At the r2SCAN+rVV10 level, B2 KBr shows a heat capacity C_v at 50 K of 29.0 J/(mol K), a heat capacity C_v at 100 K of 42.8 J/(mol K), a heat capacity C_v at 200 K of 48.0 J/(mol K), a heat capacity C_v at 298 K of 49.0 J/(mol K), a heat capacity C_v at 600 K of 49.6 J/(mol K) and a heat capacity C_v at 1000 K of 49.8 J/(mol K). Measurements on KBr (Fm-3m) find a heat capacity of 52.3 J/(mol K) (298 K).

At the r2SCAN+rVV10 level, C6H12N2S2 [P21/c] shows a heat capacity C_v at 50 K of 42 J/(mol K), a heat capacity C_v at 100 K of 77 J/(mol K), a heat capacity C_v at 200 K of 125 J/(mol K), a heat capacity C_v at 298 K of 178 J/(mol K), a heat capacity C_v at 600 K of 317 J/(mol K) and a heat capacity C_v at 1000 K of 411 J/(mol K).